At the SOGGA11 level, fluorite-type CoSi2 [Fm-3m] shows a mean density of states in a window of roughly ±0.4 eV centred on EF of 0.375 states/eV per atom, a G_Hill of 58.52 GPa, an E_Hill of 156.5 GPa, an elastic modulus C11 of 211.1 GPa, an elastic modulus C12 of 135.1 GPa and an elastic modulus C44 of 78.16 GPa. Measurements on it find a Young's modulus of 160 GPa, a C11 of 225 GPa (single crystal, 298 K, ultrasonic), a C12 of 138 GPa (single crystal, 298 K, ultrasonic) and a C44 of 84 GPa (single crystal, 298 K, ultrasonic).